First-principles data

With HSE06 + spin-orbit coupling, we obtain for holes in the valence band of NbSiSb [P4/nmm] a S at carrier concentration 1e+18 cm⁻³ and T = 600 K of -12 μV/K, a S at carrier concentration 1e+19 cm⁻³ and T = 600 K of -12 μV/K, a S at carrier concentration 1e+20 cm⁻³ and T = 600 K of -11 μV/K and a S at carrier concentration 1e+21 cm⁻³ and T = 600 K of 1 μV/K.
With HSE06 + spin-orbit coupling, we obtain for n-type conduction in Mg₄HgS₅ [R3m] a S at carrier concentration 1e+18 cm⁻³ and T = 600 K of -428 μV/K, a S at carrier concentration 1e+19 cm⁻³ and T = 600 K of -236 μV/K and a S at carrier concentration 1e+20 cm⁻³ and T = 600 K of -76 μV/K.
With HSE06 + spin-orbit coupling, we obtain for holes in the valence band of Ca₃SnTe₄ [P4/mmm] a S at carrier concentration 1e+18 cm⁻³ and T = 600 K of 455 μV/K, a S at carrier concentration 1e+19 cm⁻³ and T = 600 K of 258 μV/K and a S at carrier concentration 1e+20 cm⁻³ and T = 600 K of 81 μV/K.
With r2SCAN + spin-orbit coupling, we obtain for holes in the valence band of Ta₂O₅ (ditantalum pentoxide) [C2/m] a S at carrier concentration 1e+18 cm⁻³ and T = 600 K of 752 μV/K, a S at carrier concentration 1e+19 cm⁻³ and T = 600 K of 554 μV/K, a S at carrier concentration 1e+20 cm⁻³ and T = 600 K of 357 μV/K and a S at carrier concentration 1e+21 cm⁻³ and T = 600 K of 172 μV/K.